DFT results

At the DFT (r2SCAN) level, orthorhombic titanium tantalum nitride (TiTaN) (Pnma, No. 62) shows a bare plasma frequency ωpl of 3.20 eV, a root-mean-square Fermi velocity of 4.26 ×10⁵ m/s, a resistivity–mean free path product (ρλ) of 21.7 ×10⁻¹⁶ Ω m², an ωp,min of 2.61 eV, a max. plasma freq. of 3.60 eV and a ρλ product along the best axis of 17.7 ×10⁻¹⁶ Ω m².

According to DFT-PBEsol, VRe8 (I4/mmm) (on the lattice of VW8) has an average nearest-neighbor distance of 2.690 Å and an average distance from the Re site to its 8 nearest neighbors of 2.721 Å.

At the DFT (r2SCAN) level, cubic Ti-Ir-Pt compound Ti₆IrPt (Pm-3, No. 200) shows a bare plasma frequency ωpl of 3.18 eV, a root-mean-square Fermi velocity of 2.84 ×10⁵ m/s, a resistivity–mean free path product (ρλ) of 14.6 ×10⁻¹⁶ Ω m² and a spin polarization P of the electric current of 13 %.

According to revTPSS, monoclinic CsK₂H₆N₃ (Cm, No. 8) has an electron effective mass of 0.44 m₀.

According to DFT (r2SCAN), hexagonal zirconium tungsten boride (ZrWB₄) (P6/mmm, No. 191) has a net spin moment of 0.00 μ_B/atom.

At the DFT (r2SCAN) level, triclinic yttrium titanium oxide (Y₄Ti₃O₁₂) (P-1, No. 2) shows a stiffness coefficient c24 of 3.9 GPa, a stiffness coefficient c25 of 8.4 GPa, a stiffness coefficient c26 of -7.1 GPa, a stiffness coefficient c34 of -5.8 GPa, a stiffness coefficient c35 of 5.0 GPa and a stiffness coefficient c36 of -1.1 GPa.

According to DFT (r2SCAN), hexagonal Hf₂SiC (P6₃/mmc, No. 194) has a lowest zone-centre optic mode frequency (negative when imaginary) of 64.47 cm⁻¹.

According to r2SCAN+rVV10, the monoclinic hafnium trisulfide(001) surface (P2₁/m, No. 11) has a surface energy per unit area of 0.17 J/m².